Crystal, Symmetry, Method, Logarithmic mean energy of the phonons that couple [meV], London penetration depth without defects [nm], Coherence length without defects [nm], Spread of the superconducting gap over the Fermi surface [%], Product of λ and the phonons' mean square energy [meV²]
rhombohedral Re4V3Si, R-3m, DFT (PBEsol), 21.4, 55, 256, 52, 315
cubic BiRbO3, Pm-3m, DFT (PBEsol), 10.8, 104, 16, 94, 238